| formula | symmetry | method | cell volume (hexagonal axes) [Å³] | number of formula units Z | volume per atom [Å³] |
|---|---|---|---|---|---|
| CaY | R-3m | DFT-r2SCAN | 449.0 | 6 | 37.42 |